1. Cl2NpSe2 (#12): r2SCAN+rVV10 largest spin moment within a sphere 3.16 μB
2. In4Rh5V (#123): r2SCAN largest spin moment within a sphere 1.25 μB
3. FeSc7Cl12 (R-3): r2SCAN largest spin moment within a sphere 0.35 μB
4. Cl8MnPbSn2 (#2): r2SCAN+U+rVV10 largest spin moment within a sphere 4.49 μB
5. B4Cr2Mo (#71): r2SCAN largest spin moment within a sphere 1.70 μB
6. Mn3O8Te (#12): r2SCAN+U+rVV10 largest spin moment within a sphere 3.32 μB
7. CoIr5Rh4 (#123): r2SCAN largest spin moment within a sphere 1.95 μB
8. H16Mg6V (#225): r2SCAN largest spin moment within a sphere 1.21 μB
9. yavapaiite (FeKO8S2): r2SCAN+U largest spin moment within a sphere 4.04 μB
10. Se4UY (#12): r2SCAN+rVV10 largest spin moment within a sphere 1.36 μB
11. ScFe6Si6 (P6/mmm): r2SCAN largest spin moment within a sphere 2.24 μB, best other order less best altermagnet -276 meV per magnetic atom
12. Co2F8FeNa (#65): r2SCAN+U largest spin moment within a sphere 4.07 μB
13. CrF4Mn (#14): r2SCAN+U largest spin moment within a sphere 4.22 μB, mean spin splitting in the top 1 eV of filled states 0.013 eV, mean spin splitting in the bottom 1 eV of empty states 0.028 eV, best other order less best altermagnet 0.8 meV per magnetic atom
14. RbLiNpSe3 (Cmcm): r2SCAN+rVV10 largest spin moment within a sphere 3.05 μB
15. FePd5S (#123): r2SCAN largest spin moment within a sphere 3.64 μB
16. FeSe3Ta (#36): r2SCAN+rVV10 largest spin moment within a sphere 2.80 μB, best other order less best altermagnet -67 meV per magnetic atom
17. FeMnO6Ti2 (#1): r2SCAN+U largest spin moment within a sphere 4.13 μB
18. Ti4MnIr (P4/mmm): r2SCAN largest spin moment within a sphere 1.85 μB
19. AgF5Ni (#15): r2SCAN+U largest spin moment within a sphere 1.68 μB, best other order less best altermagnet -4.4 meV per magnetic atom
20. AgMnO2 (#12): r2SCAN+U largest spin moment within a sphere 3.35 μB
21. Cr2Pd9Sb (#123): r2SCAN largest spin moment within a sphere 3.43 μB
22. CrRh3 (P63/mmc): r2SCAN largest spin moment within a sphere 2.55 μB
23. Co3O16P4Sb (#6): r2SCAN+U largest spin moment within a sphere 2.97 μB
24. BaAlF6 (Fm-3m): r2SCAN largest spin moment within a sphere 0.16 μB
25. Co(C4H6N8)(N3)2 (#2): r2SCAN+rVV10 largest spin moment within a sphere 2.46 μB
26. Mn4P4V5 (#87): r2SCAN largest spin moment within a sphere 2.27 μB, best other order less best altermagnet -86 meV per magnetic atom